Simulation summary

| Formula | Space group | Method | Energy offset between the first and second valence bands [eV] |
|---|---|---|---|
| KNaTeO3·3H2O | P31c | r²SCAN | 0.39 |